Simulation summary

According to r2SCAN+rVV10, monoclinic Y$_4$AuTeSe$_2$ [P2/m, #10] has a Re(ε) at 633 nm of 0.45 and an imaginary part of the dielectric constant at a wavelength of 633 nm of 8.4.